{"formula": "V₂MoH", "sg": "I-4m2, no. 119", "xc": "r²SCAN", "V/N [Å³/atom]": 11.2}
{"formula": "NaMnSi₂O₆ pyroxene", "case": "T = 300 K", "xc": "r2SCAN+U", "phonon thermal conductivity (κph) [W/(m K)]": 8.0, "phonon thermal conductivity of the isotopically pure crystal [W/(m K)]": 8.0, "κL at 100 nm grain size [W/(m K)]": 5.5, "thermal diffusivity of the lattice [mm²/s]": 3.1, "volumetric heat capacity at constant volume [MJ/(m³ K)]": 2.61, "specific-heat-weighted anharmonic phonon linewidth in percent of frequency": 1.5}